Q: What does PBE+U give for Ag1 Fe1 O4 Sb1 (space group P4_322)?
A: The cell volume V is 373.0 Å³ and the number of atoms in the cell is 28.

Q: What does PBE give for Al1 In1 N4 Sc2 (space group Cmmm)?
A: The cell volume is 178.5 Å³ and the number of formula units Z is 2.

Q: What does PBEsol give for K2CdSiSe4 (space group I-4)?
A: The volume of the conventional unit cell (16 atoms) is 467.3 Å³.

Task: estimate the PBEsol result for Ag1 Ba2 O6 Re1 (space group Fm-3m).
Answer: cell volume V 589.6 Å³ and number of atoms in the cell 40